DFT results

- CaSr$_{2}$BaTe$_{4}$ (P2/m): r2SCAN+rVV10 calculated least direct gap with spin-orbit coupling 1.68 eV